Computed values

| Crystal | Space group | Method | Remark | Mean long-wavelength refractive index |
|---|---|---|---|---|
| Rb₂Mg₂AsBi | No. 99 | GGA-PBEsol | doubtful | 3.089 |
| MgCdTe₂ | No. 122 | GGA-PBEsol | - | 2.624 |